Computed values

* rhombohedral TiNb₂Se₆ in R-3, No. 148: DFT-LDA volume of the unit cell (hexagonal axes) 555.2 Å³, number of formula units Z 3
* rhombohedral Ta₆Pt₇ in R-3m, No. 166: PET-OMat-S (machine-learned potential) cell volume V (hexagonal axes, 39 atoms) 659.0 Å³
* Sr5Bi2OSe in P4/mmm: r2SCAN meta-GGA volume of the conventional unit cell (Z = 1) 290.2 Å³
* CuMn2S3 in Ibam: r2SCAN meta-GGA unit cell volume 491.0 Å³, number of formula units Z 4
* rhombohedral SnBi₂Se₂Te₂ in R3m, No. 160: optB86b-vdW unit cell volume (hexagonal axes) 654.2 Å³, number of atoms in the cell 21
* tetragonal La₂ZnSb₄ in P-4m2, No. 115: DFT (PBE) volume of the unit cell (7 atoms) 202.8 Å³, volume per atom 28.97 Å³
* tetragonal CdZnS₂ in P-4m2, No. 115: LDA+U unit cell volume 84.74 Å³, number of formula units Z 1, volume per atom 21.19 Å³
* tetragonal NaPrO₂ in I4₁/amd, No. 141: r2SCAN meta-GGA unit cell volume 243.2 Å³, number of formula units Z 4, volume per atom 15.20 Å³
* tetragonal Pd₅AgSe in P4/mmm, No. 123: r2SCAN meta-GGA cell volume V 113.4 Å³, number of formula units Z 1, volume per atom 16.20 Å³
* rhombohedral NbCo₃Si₄ in R3, No. 146: DFT (PBEsol) volume of the conventional unit cell (hexagonal axes) 290.7 Å³, number of formula units Z 3
* trigonal SrLaNi₂Sb₂ in P-3m1, No. 164: DFT (PBEsol) conventional cell volume (6 atoms) 142.6 Å³
* monoclinic MgSi₄N₆ in P2₁/m, No. 11: r2SCAN meta-GGA volume of the conventional unit cell (22 atoms) 307.1 Å³
* monoclinic Ag₂HgSnSSe₃ in Cm, No. 8: DFT (PBEsol) unit-cell volume (16 atoms) 422.6 Å³
* monoclinic Gd₁₂Ta₃PO₂₈ in C2/m, No. 12: r2SCAN meta-GGA cell volume 1162 Å³, number of atoms in the cell 88
* β-CuAlO₂: r2SCAN meta-GGA volume of the unit cell 175.7 Å³, number of atoms in the cell 16
* MgMnIn4Se5S3 in P1: DFT (PBEsol) conventional cell volume 334.7 Å³, number of atoms in the cell 14
* WSe3 in Im-3: HISS conventional cell volume (32 atoms) 699.5 Å³
* 1T-ZrTe₂ in P-3m1, No. 164: DFT-LDA unit cell volume (3 atoms) 81.93 Å³, volume per atom 27.31 Å³
* cubic NbMo in Pm-3m, No. 221: DFT (PBEsol) unit cell volume 32.60 Å³, number of atoms in the cell 2
* LiSr2NiO6 in Fm-3m: r2SCAN meta-GGA unit cell volume 450.4 Å³, number of formula units Z 4
* hexagonal LaGaAl in P-6m2, No. 187: DFT (PBEsol) conventional cell volume (Z = 1) 71.31 Å³, volume per atom 23.77 Å³
* orthorhombic Y₂Al₃ in Cmcm, No. 63: PET-OMat-S (machine-learned potential) unit-cell volume 449.7 Å³, number of formula units Z 4, volume per atom 22.48 Å³
* AlNbMo2 in Fm-3m: DFT (PBE) unit-cell volume 257.4 Å³, number of formula units Z 4, volume per atom 16.09 Å³
* monoclinic Y₂HfS₅ in C2/m, No. 12: r2SCAN meta-GGA unit cell volume 413.3 Å³, number of formula units Z 2